| Compound | Symmetry | Method | Result |
|---|---|---|---|
| ScTbTe(001) surface | P4/nmm | DFT-PBEsol | work function 2.57 eV |
| In₀.₃₇₅Al₀.₆₂₅As₀.₁₈₇₅Sb₀.₈₁₂₅/Ga₀.₃₁₂₅In₀.₆₈₇₅Sb heterojunction, (001) orientation, at the in-plane lattice constant of InAs₀.₅Sb₀.₅ | - | HSE06 + SOC | electron barrier from the first layer into the second -0.494 eV; hole barrier from the first layer into the second -0.349 eV; computed first layer's gap 0.976 eV; computed second layer's gap 0.133 eV |